Simulation summary

1. amorphous Y$_{0.7}$B$_{0.3}$O$_{1.5}$ on top of 4H-SiC: r²SCAN with hybrid band edges (remark: a learned potential made the glass) valence band offset (VBO, barrier for holes) 2.552 eV
2. Ta$_8$CN$_7$ in Fm$\bar{3}$m: r²SCAN reflectance at 450 nm 83 %, reflectance at 550 nm 83 %, reflectance at 633 nm 88 %, reflectance at 650 nm 89 %
3. RuNiZnGa in F$\bar{4}$3m: vdW-DF2 lowest ω$_{opt}$(Γ) (< 0 if imaginary) 148.6 1/cm
4. Sc$_2$HfNi$_3$ in Cmmm: r²SCAN absorption cross section per unit volume of a small sphere in water from 400 to 700 nm 18 μm²/μm³, absorption cross section per unit volume of a small sphere in water from 700 to 1350 nm 9.4 μm²/μm³
5. Ge$_3$Te$_4$ in C2/m: r²SCAN+rVV10 density of states at the Fermi level with spin-orbit coupling 0.36 per eV per atom
6. BiNbO4 in Cmc21, +2.25% uniaxial strain along [010], other dimensions held: r²SCAN lowest ω$_{opt}$(Γ) (< 0 if imaginary) -123.0 1/cm, mean electronic dielectric constant ε$_∞$ 5.837, orientationally averaged refractive index in the long-wavelength limit 2.416
7. ZnIn$_6$SiN$_8$ in P$\bar{4}$2m: PET-MAD-S 1.6 (machine-learned potential) lowest ω$_{opt}$(Γ) (< 0 if imaginary) 91.33 1/cm, mean κ$_{lat}$ (T = 300 K) 33.28 W m⁻¹ K⁻¹, lattice contribution to the thermal conductivity normal to the c axis at 300 K 33.58 W m⁻¹ K⁻¹, c-axis lattice thermal conductivity at 300 K 32.69 W m⁻¹ K⁻¹, mean phonon thermal conductivity κ$_{ph}$ at 300 K, excluding phonon-isotope scattering 33.76 W m⁻¹ K⁻¹
8. A15 Mo$_3$Ir (110) surface: GGA-PBEsol γ$_{surf}$ 3.23 J m⁻²
9. Cr$_{12}$AlGaGe$_2$ in Fm$\bar{3}$: SevenNet-0 (machine-learned potential) bulk modulus K 221 GPa
10. WPt$_{14}$Pd in P4/mmm: LDA near-Fermi-level density of states (DOS, window half-width ≈ 0.4 eV) 1.231 states/eV per atom
11. RuCu$_2$ in Cmcm: r²SCAN+SOC formation energy 0.27 eV atom⁻¹
12. Sc2TaS5 in C2/m: r²SCAN+rVV10 ρ 4.33 g/cm^3, E$_{compound}$ − E$_{competing}$ phases 83 meV/atom, cohesive energy of the solid 5.77 eV atom⁻¹, N(E$_F$) 0.30 per eV per atom
13. Y$_2$MgAu$_3$Zn$_4$ in P$\bar{4}$m2: r²SCAN spectral extent of optical hyperbolicity 0.00 eV, absorptive part ε$_2$ of the interband dielectric function averaged from 800 to 2500 nm 33
14. Ba3Cu2Al2F16 in P21: r²SCAN+U occupation n_5p per Ba atom 5.9, normalized first moment of the occupied Ba 5p projected density of states about the VBM -9.48 eV, occupation n_3d per Cu atom 9.1, normalized first moment of the occupied Cu 3d projected density of states about the VBM -2.49 eV, occupation n_3p per Al atom 0.5, normalized first moment of the occupied Al 3p projected density of states about the VBM -4.24 eV
15. B$_2$SF$_4$ in C2: HSE calculated band gap E$_g$ 6.62 eV
16. C$_{12}$H$_8$CdN$_2$O$_4$S in P$\bar{4}$2$_1$m: r²SCAN+rVV10 conduction-band effective mass parallel to the ab plane 23 m_0, electron effective mass along the c axis 12 m_0
17. W$_2$CuAl$_5$ in P4/mmm: r²SCAN formation energy -0.17 eV atom⁻¹
18. Ca$_3$IrIn$_3$Ge$_2$ in P$\bar{6}$2m: r²SCAN Ca 3d partial density of states at the Fermi level per eV per Ca atom 0.47, Ir 5d partial density of states at the Fermi level per eV per Ir atom 0.72, In 5s partial density of states at the Fermi level per eV per In atom 0.081, In 5p partial density of states at the Fermi level per eV per In atom 0.64, Ge 4s partial density of states at the Fermi level per eV per Ge atom 0.020, Ge 4p partial density of states at the Fermi level per eV per Ge atom 0.57
19. Sr3Mg6In5 in Immm: r²SCAN reflectance at 450 nm 65 %, reflectance at 550 nm 67 %, reflectance at 633 nm 67 %, reflectance at 650 nm 67 %
20. VTa2Si2 in P4/mbm: r²SCAN-L formation energy -0.49 eV atom⁻¹
21. NbMnP in P21/m: r²SCAN formation energy -0.84 eV atom⁻¹
22. Bi$_6$IrO$_{12}$ in R$\bar{3}$: r²SCAN formation energy relative to the convex hull 17 meV/atom, cohesive energy of the solid 4.07 eV atom⁻¹, ρ 9.44 g/cm^3, DFT+SOC formation energy -1.036 eV atom⁻¹
23. La$_2$Ru$_2$CP$_2$ in C2/m: r²SCAN G 63.3 GPa, modulus of elasticity 163 GPa, lateral contraction ratio ν 0.29, ρ 7.14 g/cm^3, modulus of hydrostatic compression 126 GPa, elastic anisotropy index Aᵁ 0.52
24. CoIr$_2$ in I4/mmm: r²SCAN absorptive part ε$_2$ of the interband dielectric function averaged from 800 to 2500 nm 94